## triclinic scandium thiophosphate [P1̄, #2]
r2SCAN+D3(BJ)-ATM results
unit-cell volume (12 atoms): 264.5 Å³
volume per atom: 22.04 Å³

## trigonal CHfNW [P3m1, #156]
PET-OMAD-S (machine-learned potential) results
unit-cell volume: 44.18 Å³
number of formula units Z: 1

## trigonal In₂N₈Zr₉ [P3̄m1, #164]
r2SCAN meta-GGA results
unit-cell volume: 262.8 Å³
number of atoms in the cell: 19
volume per atom: 13.83 Å³

## La2RuAgC [P4/mmm]
vdW-DF2 results
unit-cell volume: 120.9 Å³
number of formula units Z: 1

## cubic Ba₂MoO₆Y [Fm3̄m, #225]
SevenNet-l3i5 (machine-learned potential) results
unit-cell volume (40 atoms): 617.2 Å³
volume per atom: 15.43 Å³

## monoclinic Cr₅O₁₄Sr₅ [Cm, #8]
r2SCAN+U results
unit-cell volume: 603.4 Å³
number of atoms in the cell: 48

## InSb3Se2Te4 [Pm]
r2SCAN+D3(BJ) results
unit-cell volume: 305.2 Å³
number of atoms in the cell: 10

## calcium oxide
rigid-ion Morse (force field) results
unit-cell volume: 108.9 Å³
number of atoms in the cell: 8
volume per atom: 13.61 Å³

## monoclinic Co₆Ru [C2/m, #12]
SevenNet-0 (machine-learned potential) results
unit-cell volume (14 atoms): 156.8 Å³

## orthorhombic B₂C₂Mg [Pmmn, #59]
r2SCAN meta-GGA results
unit-cell volume (Z = 4): 198.0 Å³

## hexagonal C₆La [P6₃/mmc, #194]
r2SCAN+rVV10 results
unit-cell volume: 154.8 Å³
number of atoms in the cell: 14
volume per atom: 11.06 Å³

## WMoS2Te2 [P-6m2]
rev-vdW-DF2 results
unit-cell volume: 127.9 Å³
number of formula units Z: 1

## L12 Pt₃V
PET-OMat-S (machine-learned potential) results
unit-cell volume (Z = 1): 60.10 Å³

## rhombohedral Hf₅N₈Sc₃ [R3̄m, #166]
SevenNet-0 (machine-learned potential) results
unit-cell volume (hexagonal axes): 556.7 Å³
number of formula units Z: 3
volume per atom: 11.60 Å³

## tetragonal CoFeGe₂Sc [I4̄m2, #119]
SevenNet-l3i5 (machine-learned potential) results
unit-cell volume (10 atoms): 149.2 Å³
volume per atom: 14.92 Å³

## orthorhombic In₂MgN₄Si [Pna2₁, #33]
r2SCAN meta-GGA results
unit-cell volume: 413.4 Å³
number of atoms in the cell: 32
volume per atom: 12.92 Å³

## triclinic CGeSi₄ [P1̄, #2]
DFT (PBE) results
unit-cell volume (12 atoms): 205.0 Å³
volume per atom: 17.08 Å³

## orthorhombic Cu₄La₃Zn₄ [Immm, #71]
r2SCAN meta-GGA results
unit-cell volume: 429.2 Å³
number of atoms in the cell: 22

## tetragonal BaN₂Zr [P4/nmm, #129]
r2SCAN meta-GGA results
unit-cell volume (8 atoms): 146.2 Å³

## cubic BiLi₂Rh [F4̄3m, #216]
DFT (PBEsol) results
unit-cell volume: 256.6 Å³
number of atoms in the cell: 16

## rhombohedral germanium triphosphide [R3̄m, #166]
PET-MAD-S 1.6 (machine-learned potential) results
unit-cell volume (hexagonal axes, Z = 6): 429.1 Å³
volume per atom: 17.88 Å³

## Li2Na2ZrS3Se [P1]
r2SCAN meta-GGA results
unit-cell volume: 236.8 Å³
number of atoms in the cell: 9

## monoclinic Cu₄Zn [C2/m, #12]
r2SCAN meta-GGA results
unit-cell volume (10 atoms): 118.3 Å³

## orthorhombic Ga₃ITe₃ [Pnma, #62]
r2SCAN+rVV10 results
unit-cell volume (28 atoms): 899.9 Å³